- Zr4W2Al3C3 (zirconium tungsten aluminum carbide) (C2/c): r2SCAN minimum W–C interatomic distance 2.12 angstrom, minimum Zr–C interatomic distance 2.28 angstrom, closest Al–Al contact distance 2.70 angstrom
- Nb4N5 (I4/m): r2SCAN per-axis rms displacement of Nb atoms from equilibrium at 0 K 0.033 angstrom, per-axis rms displacement of N atoms from equilibrium at 0 K 0.051 angstrom
- Sr5Mn2N6 (C2/c): r2SCAN elastic constant C11 151 GPa, elastic constant C12 52.2 GPa, elastic constant C13 45.9 GPa, elastic constant C22 113 GPa, elastic constant C23 62.0 GPa, elastic constant C33 150 GPa
- Zn2TiO4 (zinc titanium oxide) (I-42d), interstitial H (H_i): derived from the study of a defect (r2SCAN, against HSE06's band edges), and from the study of self-trapping (r2SCAN, with the carrier's self-interaction removed) energy cost of replacing a hole with a proton -1.82 eV
- Ca2MnVO6 (calcium manganese vanadium oxide) (P2_1/m): r2SCAN+U formation energy -2.75 eV atom⁻¹
- Rb2PaIr3O12 (R-3m): r2SCAN calculated SOC-corrected band gap 0.00 eV
- LuIrZn4 intermetallic (F-43m): r2SCAN average Bader charge of Lu 1.63 e, average Bader charge of Ir -1.35 e, average Bader charge of Zn -0.07 e
- NaLiBeF4 (sodium lithium beryllium fluoride) (Pnma): r2SCAN n-type DOS effective mass 0.70 mₑ, CB effective density of states at 300 K 1.5e+19 cm⁻³, energy of the next conduction band above the lowest one 0.86 eV, hole effective mass mp* 13 mₑ, hole DOS effective mass 17 mₑ, effective density of states in the valence band at 300 K 1.8e+21 cm⁻³